| crystal | space group | system | functional | remark | result |
|---|---|---|---|---|---|
| Ca2Rh3PdAs4 (calcium rhodium palladium arsenide) | P-4m2 | - | r2SCAN meta-GGA | - | shear modulus 20.9 GPa; Young's modulus 59.3 GPa; Poisson ratio 0.42; density 7.23 g/cm³; hydrostatic bulk modulus 119 GPa; universal anisotropy index 3.0 |
| Hf-Zr-Mo-Zn compound HfZrMoZn | P4mm | - | r2SCAN meta-GGA | - | elastic constant (C11) 207 GPa; elastic constant (C12) 111 GPa; elastic constant (C13) 89.5 GPa; elastic constant (C33) 162 GPa; elastic constant (C44) 29.5 GPa; elastic constant (C66) 60.6 GPa |
| Sr2AgAl3Ge4 (strontium silver aluminum germanide) | P-4m2 | - | r2SCAN meta-GGA | - | absorption of a small sphere in water (400 to 700 nm) 12 μm²/μm³; absorption of a small sphere in water (700 to 1350 nm) 5.8 μm²/μm³ |
| C13H8ClNO3 | P-1 | - | r²SCAN+rVV10 | - | quadrupole coupling size (Cl) 71.0 MHz; highest NQR line (Cl) 35.6 MHz |
| V-Mn-Ga compound VMnGa5 | Cmmm | - | r²SCAN with spin–orbit coupling | - | orbital moments (spins along a, V) -0.003 μB; orbital moments (spins along b, V) 0.000 μB |
| CsCl-type LuCd (111) surface | Pm-3m | top layer a half-occupied layer of Cd, then Lu | r2SCAN meta-GGA | - | tensile surface stress averaged over directions 1.1 N/m |
| Cd3BeSe4 (cadmium beryllium selenide) | P-43m | - | r²SCAN+rVV10 | - | isochoric specific heat at 298 K 0.280 J/(g K) |
| BiAlTeO6 | P312 | - | HSE06 hybrid DFT | - | electronic permittivity 4.24; refractive index 2.06; birefringence 0.032; reflectance below the gap 0.120; electronic polarisability 13.9 Å³ per formula unit |
| LaPd12 | I4/mmm | - | r2SCAN meta-GGA | - | theoretical band gap 0.00 eV |
| MgCu2F12 (magnesium copper fluoride) | P-4m2 | under an applied pressure of 0.5 GPa | optB88-vdW | doubtful: the gap is so narrow that the bands may be inverted | electron effective mass 0.84 m_e |
| Rb2InLaS4 (rubidium indium lanthanum sulfide) | P2/m | - | DFT (PBEsol) | - | transverse speed of sound in a polycrystal 2.235 km/s; elastic Debye temperature 246.2 K |
| YNi4Si (yttrium nickel silicide) | Cmmm | - | r2SCAN meta-GGA | - | highest phonon energy 50 meV |